First-principles data

CaAl2S4 in Cccm, T/K = 300 by r²SCAN -> median v_g of heat-carrying phonons along the direction of lowest κ 2.1 km/s, median τ_ph (heat carriers, lowest-κ direction) 4.4 ps
InSiS3 in P-31m, T/K = 600 by r2SCAN+rVV10 -> median v_g of heat-carrying phonons along the direction of lowest κ 1.8 km/s, median τ_ph (heat carriers, lowest-κ direction) 25 ps
PtGe2 in Pnnm, T/K = 300 by r²SCAN -> median speed of heat-carrying phonons along the highest-κ direction 2.0 km/s, median lifetime of heat-carrying phonons along the direction of highest thermal conductivity 28 ps
CsMnS3 in P-1, T/K = 300 by r2SCAN+rVV10 -> median v_g of heat-carrying phonons along the direction of lowest κ 0.83 km/s, median τ_ph (heat carriers, lowest-κ direction) 4.5 ps
ErAsSe in Pnma, at 300 K by r²SCAN -> median v_g of heat-carrying phonons along the direction of lowest κ 1.5 km/s, median τ_ph (heat carriers, lowest-κ direction) 12 ps
MgAl2Te4 in I-42m, T/K = 300 by r2SCAN+rVV10 -> median v_g of heat-carrying phonons along the direction of lowest κ 1.4 km/s, median τ_ph (heat carriers, lowest-κ direction) 46 ps
ordered CrSe1.5S0.5 in P3m1, T/K = 300 by r2SCAN+rVV10 -> median speed of heat-carrying phonons along the highest-κ direction 2.5 km/s, median lifetime of heat-carrying phonons along the direction of highest thermal conductivity 29 ps
Ta2S in Pbcm, T/K = 600 by r²SCAN -> median v_g of heat-carrying phonons along the direction of lowest κ 1.3 km/s, median τ_ph (heat carriers, lowest-κ direction) 13 ps
LiCo2O4 in P2/m, at 300 K by r2SCAN+U -> median v_g of heat-carrying phonons along the direction of lowest κ 2.2 km/s, median τ_ph (heat carriers, lowest-κ direction) 8.2 ps
RbZrS2F in P21/m, T/K = 300 by r2SCAN+rVV10 -> median speed of heat-carrying phonons along the highest-κ direction 2.0 km/s, median lifetime of heat-carrying phonons along the direction of highest thermal conductivity 3.1 ps
AgIn3P2Te2 in P-4m2, T/K = 300 by r2SCAN+rVV10 -> median v_g of heat-carrying phonons along the direction of lowest κ 1.6 km/s, median τ_ph (heat carriers, lowest-κ direction) 20 ps
YAsS4 in P-1, T/K = 600 by r2SCAN+rVV10 -> median v_g of heat-carrying phonons along the direction of lowest κ 1.1 km/s, median τ_ph (heat carriers, lowest-κ direction) 10 ps
CuB2S4O16 in P-1, T/K = 300 by r²SCAN -> median velocity of the phonons responsible for heat conduction 2.4 km/s
LiGaW2O8 in P2/c, T/K = 300 by r²SCAN -> median v_g of heat-carrying phonons along the direction of lowest κ 1.4 km/s, median τ_ph (heat carriers, lowest-κ direction) 9.6 ps
CrRhBr6 in C2, T/K = 300 by r2SCAN+U+rVV10 -> median speed of heat-carrying phonons along the highest-κ direction 1.5 km/s, median lifetime of heat-carrying phonons along the direction of highest thermal conductivity 16 ps
La2OS2 in Pnma, T/K = 600 by r²SCAN -> median v_g of heat-carrying phonons along the direction of lowest κ 1.5 km/s, median τ_ph (heat carriers, lowest-κ direction) 11 ps
Pt2VS6 in P-1, T/K = 300 by r2SCAN+rVV10 -> median v_g of heat-carrying phonons along the direction of lowest κ 1.2 km/s, median τ_ph (heat carriers, lowest-κ direction) 39 ps
BaCa2Y6O12 in P-6, T/K = 300 by r²SCAN -> median speed of heat-carrying phonons along the highest-κ direction 2.4 km/s, median lifetime of heat-carrying phonons along the direction of highest thermal conductivity 2.3 ps
ordered MoTe0.5Se1.5 in P3m1, T/K = 600 by r2SCAN+rVV10 -> median speed of heat-carrying phonons along the highest-κ direction 2.3 km/s, median lifetime of heat-carrying phonons along the direction of highest thermal conductivity 15 ps
Ba5CrN5 in C2/m, at 600 K by r2SCAN+rVV10 -> median v_g of heat-carrying phonons along the direction of lowest κ 1.1 km/s, median τ_ph (heat carriers, lowest-κ direction) 17 ps
NiAsO4 in I41md, T/K = 300 by r2SCAN+U -> median v_g of heat-carrying phonons along the direction of lowest κ 2.9 km/s, median τ_ph (heat carriers, lowest-κ direction) 6.1 ps
GeSi2As3 in C2/m, T/K = 600 by r2SCAN+rVV10 -> median v_g of heat-carrying phonons along the direction of lowest κ 0.86 km/s, median τ_ph (heat carriers, lowest-κ direction) 38 ps
Ca2H3Br in P-3m1, T/K = 300 by r²SCAN -> median velocity of the phonons responsible for heat conduction 2.7 km/s
Ba2ScAlSe5 in Cmc21, at 300 K by r2SCAN+rVV10 -> median speed of heat-carrying phonons along the highest-κ direction 1.4 km/s, median lifetime of heat-carrying phonons along the direction of highest thermal conductivity 8.9 ps
CsH2AsO4 in Fdd2, at 300 K by r²SCAN -> median speed of heat-carrying phonons along the highest-κ direction 1.4 km/s, median lifetime of heat-carrying phonons along the direction of highest thermal conductivity 3.5 ps
demicheleite-(Br) (BiSBr), T/K = 300 by r2SCAN+rVV10 -> median speed of heat-carrying phonons along the highest-κ direction 1.3 km/s, median lifetime of heat-carrying phonons along the direction of highest thermal conductivity 6.7 ps
TlAgUSe3 in Cmcm, at 300 K by r2SCAN+rVV10 -> median speed of heat-carrying phonons along the highest-κ direction 1.1 km/s, median lifetime of heat-carrying phonons along the direction of highest thermal conductivity 3.4 ps
ordered LiNbSe0.5S1.5 in P3m1, T/K = 600 by r²SCAN -> median v_g of heat-carrying phonons along the direction of lowest κ 2.5 km/s, median τ_ph (heat carriers, lowest-κ direction) 7.2 ps
AgSbO3 in C2/m, at 300 K by r²SCAN -> median v_g of heat-carrying phonons along the direction of lowest κ 2.1 km/s, median τ_ph (heat carriers, lowest-κ direction) 11 ps
Au2SnF8 in P-1, T/K = 300 by r2SCAN+rVV10 -> median v_g of heat-carrying phonons along the direction of lowest κ 0.95 km/s, median τ_ph (heat carriers, lowest-κ direction) 5.9 ps
WTe2 in P-6m2, T/K = 300 by r2SCAN+rVV10 -> median v_g of heat-carrying phonons along the direction of lowest κ 1.2 km/s, median τ_ph (heat carriers, lowest-κ direction) 160 ps
HgAs2O6 in P-31m, T/K = 600 by r²SCAN -> median v_g of heat-carrying phonons along the direction of lowest κ 1.8 km/s, median τ_ph (heat carriers, lowest-κ direction) 4.0 ps